Computed values

| formula | space group | system | functional | remark | result |
|---|---|---|---|---|---|
| NaLi2Sb | Fm-3m | - | r²SCAN | - | elastic stiffness constant C11 54.0 GPa; elastic stiffness constant C12 19.4 GPa; elastic stiffness constant C44 33.0 GPa |
| BeZnSe2 | Cm | - | DD-RSH-CAM | - | calculated VBM–CBM gap 4.08 eV |
| CuNiO2 | Pmmm | uniaxially strained by -1% along [010] | r²SCAN | - | density of states N(E) averaged over approximately EF ± 0.4 eV 0.497 states/eV per atom; elastic strain energy 0.684 meV/atom; σ_uniaxial (tensile > 0) -2.050 GPa |
| amorphous Si90Zr10 oxynitride with 86% N | - | - | r²SCAN | a learned potential made the glass | static relative permittivity 9.816 |